According to PBEsol+DMFT, VMo3N4 (P-6m2) (under +1.2% shear between [0001] and [1-100]) has an electronic heat capacity coefficient γ of 8.432 mJ/(mol K²). At the PBEsol+DMFT level, NdNi2GeSb (P4/nmm) shows an electronic heat capacity coefficient γ of 5.665 mJ/(mol K²). According to DFT-r2SCAN, Mo2FeB2 (P4/mbm) has a vibrational entropy (50 K) of 2.0 J/(mol K), a vibrational entropy (100 K) of 16.0 J/(mol K), a vibrational entropy (200 K) of 55.0 J/(mol K), a vibrational entropy (298 K) of 89.0 J/(mol K), a vibrational entropy (600 K) of 164.5 J/(mol K) and a vibrational entropy (1000 K) of 225.0 J/(mol K). At the r2SCAN+rVV10 level, amorphous Si58Al15B14Sr13 oxynitride with 36% N (remark: a learned potential made the glass) shows a vibrational entropy at 300 K of 1.65 k_B per atom and a zero-point energy of 103 meV/atom. At the DFT-r2SCAN level, BaNd2ZnS5 (I4/mcm) shows a vibrational entropy (50 K) of 37.8 J/(mol K), a vibrational entropy (100 K) of 113.4 J/(mol K), a vibrational entropy (200 K) of 233.1 J/(mol K), a vibrational entropy (298 K) of 314.1 J/(mol K), a vibrational entropy (600 K) of 465.3 J/(mol K) and a vibrational entropy (1000 K) of 578.7 J/(mol K). At the DFT-r2SCAN level, MgB4O7 (Cmcm) shows a vibrational entropy (50 K) of 1 J/(mol K), a vibrational entropy (100 K) of 10 J/(mol K), a vibrational entropy (200 K) of 47 J/(mol K), a vibrational entropy (298 K) of 95 J/(mol K), a vibrational entropy (600 K) of 230 J/(mol K) and a vibrational entropy (1000 K) of 362 J/(mol K). At the DFT-r2SCAN level, Ca4DyO(BO3)3 (Cm) shows a vibrational entropy (50 K) of 23 J/(mol K), a vibrational entropy (100 K) of 81 J/(mol K), a vibrational entropy (200 K) of 214 J/(mol K), a vibrational entropy (298 K) of 324 J/(mol K), a vibrational entropy (600 K) of 572 J/(mol K) and a vibrational entropy (1000 K) of 781 J/(mol K). According to DFT-r2SCAN, BaH2TeO2F4 (Pmn21) has an isochoric heat capacity (50 K) of 49 J/(mol K), an isochoric heat capacity (100 K) of 99 J/(mol K), an isochoric heat capacity (200 K) of 156 J/(mol K), an isochoric heat capacity (298 K) of 184 J/(mol K), an isochoric heat capacity (600 K) of 216 J/(mol K) and an isochoric heat capacity (1000 K) of 229 J/(mol K). According to PBEsol+DMFT, TiMoS2Te2 (P-6m2) has an electronic heat capacity coefficient γ of 11.100 mJ/(mol K²). At the a learned potential, harmonic, at constant volume, on a structure that the potential relaxed and DFT didn't level, TlAlSe2 (I4/mcm) shows a harmonic heat capacity at 298 K by a learned potential of 93.2 J/(mol K). At the r2SCAN+U level, Ni3TeO6 (R3) shows an isochoric heat capacity (50 K) of 17 J/(mol K), an isochoric heat capacity (100 K) of 65 J/(mol K), an isochoric heat capacity (200 K) of 144 J/(mol K), an isochoric heat capacity (298 K) of 187 J/(mol K), an isochoric heat capacity (600 K) of 230 J/(mol K) and an isochoric heat capacity (1000 K) of 242 J/(mol K). At the PET-OMAD-S (machine-learned potential) level, Pb2SnS3 (P-3m1) shows a lowest optical phonon at the zone centre (negative if imaginary) of 44.84 cm⁻¹, a mean linear thermal expansion coefficient at 300 K of 28.82 10⁻⁶/K, a thermal expansion coefficient across the c axis at 300 K of 31.09 10⁻⁶/K, a thermal expansion coefficient along the c axis at 300 K of 24.28 10⁻⁶/K, a mean Grüneisen parameter at 300 K of 2.838 and a heat capacity at constant pressure at 300 K of 156.12 J/(mol K). According to PET-OMAD-S (machine-learned potential), IrF3 (R-3c) has a mean linear thermal expansion coefficient at 300 K of 11.16 10⁻⁶/K, a mean Grüneisen parameter at 300 K of 0.737, a heat capacity at constant pressure at 300 K of 80.40 J/(mol K) and an entropy at 298.15 K of 89.00 J/(mol K). At the DFT-r2SCAN level, Pa2GeAs3 (P-4m2) shows an energy above hull of 0.0 meV/atom, a cohesive energy of 5.18 eV/atom, a states at Fermi level of 0.53 per eV per atom, an unenhanced Sommerfeld coefficient of 7.56 mJ/(mol K²), a density of 9.63 g/cm³ and a formation energy with spin-orbit coupling of -0.998 eV/atom. At the r2SCAN+rVV10 level, Cs2AmS3 (C2/m) shows an energy above hull of 117 meV/atom, a cohesive energy of 3.76 eV/atom, a states at Fermi level of 0.38 per eV per atom, an unenhanced Sommerfeld coefficient of 5.40 mJ/(mol K²), a density of 5.17 g/cm³ and a formation energy with spin-orbit coupling of -1.567 eV/atom. According to DFT-r2SCAN, EuPtAs (I41md) has an energy above hull of 0.0 meV/atom, a cohesive energy of 4.82 eV/atom, a states at Fermi level of 0.73 per eV per atom, an unenhanced Sommerfeld coefficient of 5.16 mJ/(mol K²), a density of 10.53 g/cm³ and a formation energy with spin-orbit coupling of -1.229 eV/atom. According to DFT-r2SCAN, Ba2LaF6 (Immm) has a vibrational entropy (50 K) of 27.9 J/(mol K), a vibrational entropy (100 K) of 91.8 J/(mol K), a vibrational entropy (200 K) of 206.1 J/(mol K), a vibrational entropy (298 K) of 286.2 J/(mol K), a vibrational entropy (600 K) of 436.5 J/(mol K) and a vibrational entropy (1000 K) of 549.9 J/(mol K). At the DFT-r2SCAN level, ZnInGa6 (Pmm2) shows an energy above hull of 104 meV/atom, a cohesive energy of 2.51 eV/atom, a states at Fermi level of 0.34 per eV per atom, an unenhanced Sommerfeld coefficient of 6.40 mJ/(mol K²) and a density of 5.98 g/cm³. According to DFT-r2SCAN, PtAl alloyed with Ni at 2 of 12 Pt positions and Bi at 2 of 12 Al positions (remark: it fails the test of stability) has a volume change on forming from the elements of -8.40 %, a heat of formation of -0.760 eV/atom and an energy above competing phases of 0.18 eV/atom. According to r2SCAN, harmonic, at constant volume, half-Heusler TiPdSn has a harmonic heat capacity at 298 K by r2SCAN of 70.5 J/(mol K). At the PBEsol+DMFT level, Pd4CuAg (P-1) shows an electronic heat capacity coefficient γ of 12.888 mJ/(mol K²). At the DFT-r2SCAN level, Zr2Ni2Ga (Immm) shows an energy above hull of 40 meV/atom, a cohesive energy of 5.26 eV/atom, a states at Fermi level of 0.70 per eV per atom, an unenhanced Sommerfeld coefficient of 8.30 mJ/(mol K²) and a density of 7.69 g/cm³. According to DFT-r2SCAN, RbIrWO6 (Imma) has an energy above hull of 55 meV/atom, a cohesive energy of 5.38 eV/atom, a states at Fermi level of 0.21 per eV per atom, an unenhanced Sommerfeld coefficient of 4.50 mJ/(mol K²), a density of 7.01 g/cm³ and a formation energy with spin-orbit coupling of -1.737 eV/atom. At the DFT-r2SCAN level, Ba5Sr2Ca12 (P-1) shows an energy above hull of 56 meV/atom, a cohesive energy of 1.99 eV/atom, a states at Fermi level of 0.75 per eV per atom, an unenhanced Sommerfeld coefficient of 33.6 mJ/(mol K²) and a density of 2.31 g/cm³.